Simulation summary

CaCoCl4 in No. 63; r2SCAN+U+rVV10; mean Bader basin volume (Ca) 13.3 Å³; mean Bader basin volume (Co) 13.0 Å³; mean Bader basin volume (Cl) 32.0 Å³
Rb3OI in No. 194; r2SCAN+rVV10; nearest neighbours (Rb–O) 2.68 Å; nearest neighbours (Rb–I) 3.90 Å
HfIrSi in No. 62; DFT (r2SCAN); volume 15.7 Å³ per atom
PdSe in No. 84, electrons in the conduction band; r2SCAN+SOC (remark: The undoped crystal's own electrons and holes change the coefficient by 10 μV/K or more up to 10²⁰ per cm³ at 300 K, up to 10²⁰ at 600 K and up to 10²⁰ at 900 K, and the second set's often at heavier doping and lower temperature too. Those values, of which some even have their sign reversed, hang on the overlap, and on giving electrons and holes the same relaxation time. r2SCAN can close a real gap. HSE06 gives these bands a gap of 0.29 eV); Seebeck coefficient at 600 K (doping 1e+18 per cm³) -9 μV/K; Seebeck coefficient at 600 K (doping 1e+19 per cm³) -13 μV/K; Seebeck coefficient at 600 K (doping 1e+20 per cm³) -45 μV/K; Seebeck coefficient at 600 K (doping 1e+21 per cm³) -64 μV/K
Pd2AuBi2 in No. 12; DFT (r2SCAN); width of hyperbolic range 0.00 eV; mean interband ε2 from 800 to 2500 nm 46
Ca2Ir3PdGe4 in No. 115; DFT (r2SCAN); plasma frequency 3.89 eV; rms Fermi velocity 4.21 ×10⁵ m/s; resistivity times mean free path 14.8 ×10⁻¹⁶ Ω m²; lowest plasma frequency 2.51 eV; highest plasma frequency 4.41 eV; resistivity times mean free path along best axis 11.9 ×10⁻¹⁶ Ω m²
NaZn2InCl6 in No. 15; r2SCAN+rVV10; field gradient Vzz (Na) -0.91 ×10²¹ V/m²; field gradient's asymmetry (Na) 0.02; quadrupole coupling size (Na) 2.28 MHz; highest NQR line (Na) 1.14 MHz; field gradient Vzz (Zn) 3.34 ×10²¹ V/m²; field gradient's asymmetry (Zn) 0.89
Hf2MoB6 in No. 191; DFT (r2SCAN); mean Bader basin volume (Hf) 11.1 Å³; mean Bader basin volume (Mo) 12.8 Å³; mean Bader basin volume (B) 8.4 Å³
CaZr0.375V0.625O3 in No. 62, random-alloy phase; r2SCAN+U; energy of formation -3.20 eV per atom
YBO2S in No. 36; AM05 (remark: doubtful); hole mass (harmonic mean over directions) 1.066 m_e
Au2Cu3InSn6 in No. 148; PET-OMat-S (machine-learned potential); energy of formation -0.06 eV per atom
Mg8In2Ga in No. 71; DFT (r2SCAN); nearest neighbours (Mg–Ga) 2.70 Å; nearest neighbours (Mg–In) 3.00 Å; nearest neighbours (Mg–Mg) 3.07 Å
RbPbInCl4 in No. 107; r2SCAN+rVV10; electron density of states mass 4.0 m_e; effective density of conduction states at 300 K 2e+20 per cm³; distance to the next conduction band 0.00 eV; hole mass 0.39 m_e; hole density of states mass 1.1 m_e; effective density of valence states at 300 K 3e+19 per cm³
LaB2C in No. 55; DFT (r2SCAN); absorption of a small sphere in water (400 to 700 nm) 19 μm²/μm³; absorption of a small sphere in water (700 to 1350 nm) 7.9 μm²/μm³
BeZnSi2P4 in I-4, Zn vacancy; hybrid DFT (HSE06); transition level above valence band (+2/-1) 0.42 eV; transition level below conduction band (+2/-1) 1.55 eV; transition level above valence band (-1/-2) 0.96 eV; transition level below conduction band (-1/-2) 1.01 eV
C14H10CuN2O11Sr in No. 2; hybrid DFT (HSE06); calculated band gap 3.37 eV
ReTeS in No. 216, electrons in the conduction band; HSE06+SOC; Seebeck coefficient at 600 K (doping 1e+18 per cm³) -17 μV/K; Seebeck coefficient at 600 K (doping 1e+19 per cm³) -386 μV/K; Seebeck coefficient at 600 K (doping 1e+20 per cm³) -229 μV/K; Seebeck coefficient at 600 K (doping 1e+21 per cm³) -103 μV/K
BeSe(110) [F-43m]/Y2O3(110) [Ia-3] interface; r2SCAN+rVV10 with HSE06 band edges; valence offset (film less substrate) 2.40 eV; conduction offset (film less substrate) 0.0605 eV
CaB2 in P6/mmm, spin-orbit: if heavy; r2SCAN with the coupling to phonons; Sommerfeld coefficient γ in r2SCAN, with any correction for spin-orbit coupling 4.50 mJ/(mol K²)
LaFe4Sn6 in I-42m; DFT (r2SCAN); nearest neighbours (Fe–Fe) 2.41 Å; nearest neighbours (Fe–Sn) 2.60 Å; nearest neighbours (La–Sn) 3.36 Å
La12AgAl3 in No. 123; DFT (r2SCAN); plasma frequency 3.22 eV; rms Fermi velocity 3.09 ×10⁵ m/s; resistivity times mean free path 16.2 ×10⁻¹⁶ Ω m²; lowest plasma frequency 2.86 eV; highest plasma frequency 3.38 eV; resistivity times mean free path along best axis 14.9 ×10⁻¹⁶ Ω m²
La2MnFeO6 in No. 148; DFT (LDA); net moment 0.01 μB per atom
C9H14N3O10S3Sm in P-1; r2SCAN+rVV10; mean Bader basin volume (N) 14.9 Å³; mean Bader basin volume (H) 3.4 Å³; mean Bader basin volume (Sm) 14.4 Å³; mean Bader basin volume (C) 6.6 Å³; mean Bader basin volume (O) 16.2 Å³; mean Bader basin volume (S) 25.2 Å³
Ni9CuZn2 in No. 123; DFT (r2SCAN); nearest neighbours (Ni–Cu) 2.47 Å; nearest neighbours (Ni–Ni) 2.47 Å; nearest neighbours (Ni–Zn) 2.49 Å
LiNbWO6 in P-421m, (100) surface, 9.4 Å film; r2SCAN+rVV10; surface electron affinity 4.65 eV
CaLaY2Se4 in P2/m; r2SCAN+rVV10; interband ε2 (0.5 eV) 54; interband ε2 (0.75 eV) 12; interband ε2 (1 eV) 4.3; interband ε2 (1.25 eV) 2.4; interband ε2 (1.5 eV) 1.9; interband ε2 (2 eV) 2.3
BaLa2IrO6(O2) in No. 10; DFT (r2SCAN); mean phonon frequency (Ba) 98 cm-1; mean phonon frequency (La) 131 cm-1; mean phonon frequency (Ir) 195 cm-1; mean phonon frequency (O) 396 cm-1
Ac4SiS3 in No. 139; r2SCAN+rVV10; reflectance (450 nm) 19 %; reflectance (550 nm) 25 %; reflectance (633 nm) 30 %; reflectance (650 nm) 31 %
Sr2BN2I(10-1) surface in No. 11, outermost layer 2 I, subsurface Sr, from the bulk band edges; hybrid DFT (HSE06); surface ionization energy 5.88 eV
ScCrC2 in No. 129; PBEsol+DMFT; largest lasting moment of a d shell in the paramagnet 0.207 μB; largest instantaneous moment of a d shell 1.871 μB; mass enhancement of the quasiparticles 1.155
FePd9Ga2 in No. 123; DFT (r2SCAN) (remark: the magnetic order is undecided); largest atomic moment 3.58 μB; magnetisation 0.00 T; size of the spin polarisation at Fermi level 0.00 %; lead of parallel spins over the best other order -1 meV per magnetic atom
TaNi6Ga in No. 187; DFT (r2SCAN); electrons per atom (filled shells, Ga 4p) 2.7; band centre from the Fermi level (filled shells, Ga 4p) -4.34 eV